First-principles data

At the PBE level, AlGaSb₂ (P4̄m2, #115) shows a unit cell volume of 120.5 Å³ and a number of formula units Z of 1.
According to PBE, rock salt lithium fluoride has a unit cell volume of 68.65 Å³, a number of atoms in the cell of 8 and a volume per atom of 8.581 Å³.
At the HSE06 level, GaInN₂ (P3m1, #156) shows a unit cell volume of 53.63 Å³ and a number of formula units Z of 1.
According to PET-MAD-S 1.6+D3(BJ) (machine-learned potential), Al₂As₃Ga₄P₃ (P1, #1) has a unit cell volume of 255.0 Å³, a number of atoms in the cell of 12 and a volume per atom of 21.25 Å³.
At the PET-OMat-S (machine-learned potential) level, Pb₂Pd (I4/mcm, #140) shows a unit cell volume (Z = 4) of 293.9 Å³.
At the r2SCAN level, BeHg₃S₄ (I4̄2m, #121) shows a unit cell volume of 358.4 Å³ and a number of atoms in the cell of 16.
At the MACE-MPA-0 (machine-learned potential) level, LuOsSi₃ (I4mm, #107) shows a unit cell volume of 169.8 Å³, a number of formula units Z of 2 and a volume per atom of 16.98 Å³.
At the TM level, CaIr2Al3 (P4/mmm) shows a unit cell volume (6 atoms) of 97.18 Å³.
According to HSE06, Bi₂CdPb₂ (I4/mmm, #139) (remark: doubtful: it relaxed to a cell whose proportions differ from the given one's by over 8%) has a unit cell volume (10 atoms) of 370.8 Å³.
According to r2SCAN, Al₂AsGa₃N₄ (R3m, #160) has a unit cell volume (hexagonal axes) of 407.8 Å³ and a number of atoms in the cell of 30.
At the PBE level, SeTeZn₂ (R3m, #160) shows a unit cell volume (hexagonal axes) of 318.4 Å³ and a number of formula units Z of 3.
According to rigid-ion Morse (force field), Ba₂O₉SrTi₃ (Cm, #8) (remark: doubtful) has a unit cell volume (Z = 2) of 377.2 Å³.
At the r2SCAN level, TaWC (P4/nmm) shows a unit cell volume (Z = 2) of 77.76 Å³ and a volume per atom of 12.96 Å³.
At the HSE06 level, B₂Ba₂CaSe₆ (C2/m, #12) shows a unit cell volume (Z = 2) of 611.4 Å³.
At the PET-OMAD-S (machine-learned potential) level, TiW₆ (R3̄, #148) shows a unit cell volume (hexagonal axes) of 328.7 Å³ and a number of atoms in the cell of 21.
At the r2SCAN level, As₄Ga₂SnZn (I4̄, #82) shows a unit cell volume of 383.7 Å³ and a number of formula units Z of 2.